Computed values

Within r²SCAN-L, cubic HgBe3Se4 [P-43m] is found to have a heat of formation of -0.61 eV per atom.